First-principles data

BaAl2Te4 (I422), element: Ba / PBEsol, harmonic / lowest optical phonon frequency at Γ (PBEsol, negative if imaginary): 27 cm-1 / PBEsol maximum zone-center phonon frequency without the nonanalytic term: 343 cm-1 / minimum phonon wavenumber over wave vectors that double the unit cell (DFT-PBEsol, negative when imaginary): 33 cm-1 / largest imaginary phonon frequency from PBEsol (shown as negative, 0 if none): 0 cm-1 / maximum lattice vibrational frequency at the PBEsol level: 357 cm-1 / mean vibrational frequency calculated with the PBEsol functional: 141 cm-1